r²SCAN+rVV10 predicts that MgAl2O4 (100)/RuAl (100) (remark: this method missed its lab check) has an optical dielectric constant of the film along the surface normal of 2.94.